| crystal | symmetry | method | result |
|---|---|---|---|
| Sn2ZnSc2 | P4/mbm | r2SCAN | energy above hull 129 meV/atom; cohesive energy 3.66 eV/atom; states at Fermi level 0.37 per eV per atom; unenhanced Sommerfeld coefficient 4.35 mJ/(mol K²); density 5.93 g/cm³; formation energy with spin-orbit coupling -0.454 eV/atom |
| Sc4As3S | Cmmm | r2SCAN | isochoric heat capacity (50 K) 34.4 J/(mol K); isochoric heat capacity (100 K) 108.0 J/(mol K); isochoric heat capacity (200 K) 168.0 J/(mol K); isochoric heat capacity (298 K) 184.8 J/(mol K); isochoric heat capacity (600 K) 196.0 J/(mol K); isochoric heat capacity (1000 K) 198.4 J/(mol K) |